Calculated properties

Mg₂HgZnSe₄ [I-42m, no. 121], N_Se / DD-RSH-CAM / transition level above valence band (+2/+1) 0.26 eV / transition level below conduction band (+2/+1) 2.50 eV / transition level above valence band (+1/-1) 1.04 eV / transition level below conduction band (+1/-1) 1.72 eV
Li5TaO5 [C2/m], interstitial Li / DD-RSH-CAM (remark: further charges may be stable) / transition level above valence band (+1/0) 6.32 eV / transition level below conduction band (+1/0) 0.98 eV
Al2TeSe2 [I41md], F on Se's site / r2SCAN+rVV10 with HSE06 band edges / transition level above valence band (+1/-1) 1.83 eV / transition level below conduction band (+1/-1) 1.46 eV
Cu₂ZnSiTeS₃ [Cm, no. 8], V_Cu / r2SCAN with HSE06 band edges / transition level above valence band (0/-1) 0.11 eV / transition level below conduction band (0/-1) 1.74 eV
Ag₃NbS₄ [P-43m, no. 215], Agᵢ / r2SCAN+rVV10 with HSE06 band edges / transition level above valence band (+1/0) 1.73 eV / transition level below conduction band (+1/0) 0.83 eV
Li₄WO₅ [P-1, no. 2], S_O, Wyck. 2i, x/a = 0.17, y/b = 0.81, z/c = 0.57 / r2SCAN with HSE06 band edges (remark: further charges may be stable) / transition level above valence band (+4/0) 2.08 eV / transition level below conduction band (+4/0) 2.98 eV
DyOF [R-3m], Mg on Dy's site / HSE06 (remark: further charges may be stable; 4f levels left out) / transition level above valence band (0/-1) 1.01 eV / transition level below conduction band (0/-1) 5.65 eV
MgZnTe2 [P-4m2], Zn on Te's site / DD-RSH-CAM / transition level above valence band (+2/+1) 1.42 eV / transition level below conduction band (+2/+1) 1.70 eV / transition level above valence band (+1/0) 1.71 eV / transition level below conduction band (+1/0) 1.41 eV / transition level above valence band (0/-1) 2.21 eV / transition level below conduction band (0/-1) 0.92 eV
ethylene glycol (C₂H₆O₂), V_H, crystallographic site 4a located at 0.12, 0.12, 0.32 / HSE06 / transition level above valence band (+1/0) 3.49 eV / transition level below conduction band (+1/0) 3.94 eV / transition level above valence band (0/-1) 5.60 eV / transition level below conduction band (0/-1) 1.84 eV
HgBeSe₂ [Pna2₁, no. 33], V_Se, crystallographic site 4a located at 0.11, 0.15, 0.6 / r2SCAN with HSE06 band edges / transition level above valence band (+2/0) 0.73 eV / transition level below conduction band (+2/0) 1.19 eV / transition level above valence band (0/-2) 1.65 eV / transition level below conduction band (0/-2) 0.27 eV
beta-Ga₂O₃, N_O-Li_Ga pair / r²SCAN / transition level above valence band (+3/+2) 0.92 eV / transition level above valence band (+2/+1) 1.02 eV / transition level above valence band (+1/0) 1.38 eV / transition level above valence band (0/-2) 1.60 eV / transition level above valence band (-2/-3) 3.00 eV
Ag₃InAl₂Se₆ [I-4, no. 82], V_Se, on the 8g position, fractional coordinates 0.23, 0.26, 0.12 / DD-RSH-CAM / transition level above valence band (+2/0) 0.86 eV / transition level below conduction band (+2/0) 1.49 eV / transition level above valence band (0/-1) 2.05 eV / transition level below conduction band (0/-1) 0.29 eV